{"compound": "1T-PtS2", "space_group": "P-3m1, #164", "system": "600 K", "method": "r²SCAN+rVV10", "ω at 50% κph accumulation [cm^-1]": 90, "ω at 90% κph accumulation [cm^-1]": 143}
{"compound": "VTl2I4Cl2", "space_group": "C2/m, #12", "method": "r²SCAN+U+rVV10", "nearest-neighbour bond length d(V–Cl) [Å]": 2.21, "nearest-neighbour bond length d(V–I) [Å]": 2.78, "nearest-neighbour bond length d(Tl–I) [Å]": 3.49}
{"compound": "Sc8C3N", "space_group": "R-3m", "method": "r2SCAN", "remark": "metallic, and in good metals electrons carry most of the heat", "electronic thermal conductivity κe at 300 K estimated using the Wiedemann-Franz law [W/(m·K)]": 25, "ratio of bulk modulus to shear modulus": 1.60, "longitudinal elastic wave velocity (vl) [km s⁻¹]": 7.22, "shear-wave speed cs [km s⁻¹]": 4.22, "vm [km s⁻¹]": 4.68, "θ_Debye [K]": 540, "minimal lattice thermal conductivity (k_min) [W/(m·K)]": 1.3}
{"compound": "KScO2", "space_group": "R-3m", "system": "at 300 K", "method": "r2SCAN", "κL along a in a single 100 nm grain [W/(m·K)]": 8.7, "κL ∥ b (within one 100 nm grain) [W/(m·K)]": 8.7, "lattice thermal conductivity along the c axis within a single 100 nm grain [W/(m·K)]": 4.7}
{"compound": "Tb2GeNbN5", "space_group": "Cmc21, #36", "method": "r2SCAN", "c-axis hole effective mass [m0]": 0.66, "mh* along a [m0]": 0.83, "effective mass of holes in the b direction [m0]": 1.8}
{"compound": "arsenopyrite-type IrN2", "system": "hole-type charge carriers", "method": "r²SCAN+SOC", "remark": "The undoped crystal's own electrons and holes change the coefficient by 10 μV/K or more up to 10¹⁹ per cm³ at 600 K and up to 10²⁰ at 900 K, and the second set's often at heavier doping and lower temperature too. Those values hang on the gap, and on giving electrons and holes the same relaxation time. r2SCAN usually makes a gap too narrow. HSE06 gives these bands a gap of 1.10 eV", "peak thermoelectric power factor per relaxation time at 300 K [×10¹⁰ W/(m K² s)]": 21, "peak thermoelectric power factor per relaxation time at 600 K [×10¹⁰ W/(m K² s)]": 55, "peak thermoelectric power factor per relaxation time at 900 K [×10¹⁰ W/(m K² s)]": 88}
{"compound": "Pt2Ca5Sb", "space_group": "I4/mcm, #140", "method": "r2SCAN", "electric field gradient Vzz at Sb [×10²¹ V/m²]": 2.65, "asymmetry parameter η of the Sb EFG tensor": 0.00, "size of the Sb NMR quadrupolar coupling CQ [MHz]": 34.8, "maximum antimony nuclear quadrupole resonance (NQR) frequency [MHz]": 10.4}
{"compound": "In2Sr3O5F2", "space_group": "I4/mmm, #139", "method": "r²SCAN shifted to the HSE06 gap", "direct optical absorption onset E_onset at 1 μm⁻¹ [eV]": 4.57, "calculated absorption onset relative to the band gap [eV]": 1.35, "direct optical absorption onset E_onset at 10 μm⁻¹ [eV]": 5.02, "direct absorption coefficient at 589 nm [per μm]": 0.00, "photovoltaic efficiency limit of a 0.5 μm film from direct optical transitions [%]": 0.0}
{"compound": "La3Ir2", "space_group": "P-3m1", "method": "r2SCAN", "real part of the dielectric constant at a wavelength of 633 nm": 12, "absorptive part ε2 of the complex permittivity for 633 nm light": 12}
{"compound": "CuHfVO5", "space_group": "P1", "method": "r2SCAN", "formation energy per atom [eV per atom]": -2.58}
{"compound": "Li2SrNb2O7", "space_group": "I4/mmm", "system": "-1% biaxial strain in the (001) plane", "method": "GW (G0W0 from PBE)", "calculated band gap Eg [eV]": 3.04}
{"compound": "Au27YLi26", "space_group": "Pm-3m, #221", "system": "(110) surface, slab: large", "method": "r2SCAN", "hydrogen adsorption energy calculated with the r²SCAN functional [eV]": -0.15, "sulfur adsorption energy calculated with the r²SCAN functional [eV]": -1.56, "r2SCAN-calculated ΔΔE_ads(H − S) [eV]": 1.41}
{"compound": "Al3Ta2Y4C3", "space_group": "C2/c, #15", "method": "r2SCAN", "number of 2p electrons per carbon atom in filled states": 3.3, "occupied C 2p band center relative to the Fermi level [eV]": -2.98}
{"compound": "V4WMn", "space_group": "P2/m", "method": "r2SCAN", "number of 3d electrons per vanadium atom in filled states": 4.0, "occupied V 3d band center relative to the Fermi level [eV]": -1.44, "number of 5d electrons per tungsten atom in filled states": 5.1, "occupied W 5d band center relative to the Fermi level [eV]": -2.37, "number of 3d electrons per manganese atom in filled states": 5.8, "occupied Mn 3d band center relative to the Fermi level [eV]": -2.26}
{"compound": "Ga2Fe2Y2C", "space_group": "C2/m, #12", "method": "r2SCAN", "electric field gradient Vzz at Y [×10²¹ V/m²]": -3.18, "asymmetry parameter η of the Y EFG tensor": 0.82, "electric field gradient Vzz at Fe [×10²¹ V/m²]": -4.73, "asymmetry parameter η of the Fe EFG tensor": 0.21, "electric field gradient Vzz at Ga [×10²¹ V/m²]": -3.74, "asymmetry parameter η of the Ga EFG tensor": 0.15}
{"compound": "Ti3NbRu3Co", "space_group": "P4mm", "method": "MACE-MPA-0 (machine-learned potential)", "formation energy per atom [eV per atom]": -0.56}